Crystal & Space group & Case & Method & Remark & Result \\
\hline
Sc8P3S4 & C2/m & - & DFT (r2SCAN) & - & ε″ (interband, 3 eV) 6.8; ε″ (interband, 5 eV) 6.6 \\
Hf$_2$Ru$_6$B & Fm$\bar{3}$m & point defect $\mathrm{Cl_{B}}$, 1/4 substitution & DFT (PBEsol) & - & electronic density of states near the Fermi level (within about 0.4 eV) 0.978 states/eV per atom \\
Na5Mo2F13 & C2/m & - & r²SCAN+U & - & n-type DOS effective mass 12 m_e; effective conduction band density of states (300 K) 1.1e+21 per cm³; energy distance to the next-lowest conduction band with the same spin orientation 0.27 eV; effective hole mass 22 m_e; m*$_{DOS}$,h 29 m_e; VB effective density of states at room temperature 3.9e+21 per cm³ \\
TiV$_8$ & C2/m & Ti–V exchange defect, charge: 0 & DFT (r2SCAN) & - & antisite pair formation energy (nearby sites) -0.02 eV \\
Ti$_2$Fe$_2$Ni$_2$GaAl & P$\bar{4}$m2 & - & r²SCAN + spin-orbit coupling & - & orbital moment of Ni for c-axis magnetisation 0.018 μB; local orbital moment on Ni for spin quantisation along the a axis 0.010 μB \\
CsTiAt$_3$ & P6$_3$/mmc & - & r²SCAN+rVV10 & - & magnitude of the Ti spin magnetic moment with spin-orbit coupling 1.61 μB \\
MoMn4C2 & C2/c & u: 6.4, double counting: fixed, bands: r2scan, kelvin: 600 & r²SCAN+DMFT at 600 K with U = 6.4 eV and a fixed double counting & - & magnetic-ion contribution to the states at the poorer edge of the DMFT gap (0 if there is no gap or a wide band sets it) 0.00 % \\
Na$_2$LiMgH$_5$ & Cmc2$_1$ & - & hybrid DFT (HSE06) & - & calculated band-gap energy 3.8 eV \\
cesium chromate (Cs$_2$CrO$_4$) & Pnma & - & DFT (r2SCAN) & - & mean vibrational wavenumber of the Cs sublattice 62 cm-1; mean vibrational wavenumber of the Cr sublattice 442 cm-1; mean vibrational wavenumber of the O sublattice 403 cm-1 \\
TiPd$_{14}$Cu & P4/mmm & - & DFT (r2SCAN) & - & reflectance at a wavelength of 450 nm 64 %; reflectance at a wavelength of 550 nm 69 %; reflectance at a wavelength of 633 nm 70 %; reflectance at a wavelength of 650 nm 70 % \\
Na$_4$SnSe$_4$ & P$\bar{4}$2$_1$c & - & r²SCAN+rVV10 and r²SCAN & - & average energy of the polar longitudinal-optic modes 24 meV \\
V$_3$W$_5$ & Im$\bar{3}$m & - & DFT (PBEsol) & - & cell volume per atom 15 A^3/atom \\
Au$_2$Bi$_2$Sb & R$\bar{3}$m & - & r²SCAN+rVV10 & - & mean atoms-in-molecules (AIM) basin volume for Au 24.4 Å^3; mean atoms-in-molecules (AIM) basin volume for Bi 28.2 Å^3; mean atoms-in-molecules (AIM) basin volume for Sb 22.6 Å^3 \\
TaIr$_2$Zn & Pmmm & - & DFT (r2SCAN) & - & cell volume per atom 15 A^3/atom \\
ScHf$_5$N$_6$ & C2/m & point defect $\mathrm{V_{N}}^{0}$ (site 1 of 2), 36-atom cell, chemical potentials of the pure elements & r²SCAN+SOC & doubtful: it includes the strain energy of another functional's geometry & formation energy 3.7 eV \\
tetragonal NdOCl(001) covered by hexagonal Ti$_3$AlC$_2$(0001) & - & - & r²SCAN+rVV10 & - & shortest interfacial contact distance 2.46 Å; interfacial dipole energy 1.37 eV \\
CuMg$_{14}$FeO$_{16}$ & P4/mmm & - & hybrid DFT (HSE06) & - & largest absolute integrated magnetization in any Fe atomic sphere 3.73 μB; largest absolute integrated magnetization in any Cu atomic sphere 0.48 μB; largest absolute integrated magnetization in any O atomic sphere 0.13 μB \\
beta-SrSi2 & I41/amd & - & DFT (r2SCAN) & - & mean atoms-in-molecules (AIM) basin volume for Sr 18.7 Å^3; mean atoms-in-molecules (AIM) basin volume for Si 24.8 Å^3 \\
La$_2$Au$_3$As$_3$ & P6$_3$/mcm & - & r²SCAN+rVV10 & - & La 5d orbital occupancy per atom 2.0; mean energy of the filled lanthanum 5d states measured from the Fermi level -3.55 eV; La 4f orbital occupancy per atom 0.2; mean energy of the filled lanthanum 4f states measured from the Fermi level -2.39 eV; Au 5d orbital occupancy per atom 9.6; mean energy of the filled gold 5d states measured from the Fermi level -5.24 eV \\
In$_5$Al$_3$P$_4$Sb$_4$ & R3m & - & DFT (r2SCAN) & - & cell volume per atom 28 A^3/atom \\
cubic Lu$_2$O$_3$(100) covered by hexagonal AlN(11$\bar{2}$0) & - & - & r²SCAN+rVV10 & - & work of separation 1.67 J m-2; shortest interfacial contact distance 1.71 Å; interfacial dipole energy 1.35 eV \\
KMo$_2$O$_2$Cl$_7$ & C2/c & - & r²SCAN+U+rVV10 & - & saturation magnetization 0.078 T \\
Al$_2$SSe$_2$ & Imm2 & - & rev-vdW-DF2 & - & incompressibility 35 GPa \\
amorphous Hf76Al24 oxide & - & - & r²SCAN+rVV10 & a learned potential made the glass; this method failed its lab check; its conductivities tend to be low & thermal conductivity at 600 K from Allen-Feldman theory 0.998 W/m-K \\